{"compound": "ZrW2O8", "space_group": "Pmn2_1", "method": "r2SCAN", "largest Pockels coefficient [pm/V]": 3.10, "largest n3r [pm/V]": 18.4, "largest n3r over the permittivity along the field [pm/V]": 1.82}
{"compound": "CeMgI6", "space_group": "P-31m", "method": "r2SCAN+rVV10", "field gradient Vzz (Mg) [×10²¹ V/m²]": -0.33, "field gradient's asymmetry (Mg)": 0.00, "quadrupole coupling size (Mg) [MHz]": 1.59, "highest NQR line (Mg) [MHz]": 0.477, "field gradient Vzz (I) [×10²¹ V/m²]": -17.3, "field gradient's asymmetry (I)": 0.74}
{"compound": "Ag2AsS3", "space_group": "Imm2", "method": "r2SCAN", "states at the Fermi level per eV per atom of its element (Ag 4d)": 0.17, "states at the Fermi level per eV per atom of its element (As 4s)": 0.076, "states at the Fermi level per eV per atom of its element (As 4p)": 0.13, "states at the Fermi level per eV per atom of its element (S 3p)": 0.30}
{"compound": "KLiPuBr6", "space_group": "P-31c", "method": "r2SCAN+rVV10", "effective density of valence states at 300 K [per cm³]": 1e+20, "distance to the next valence band of its spin [eV]": 0.00, "distance to the valence top of the other spin [eV]": 0.44}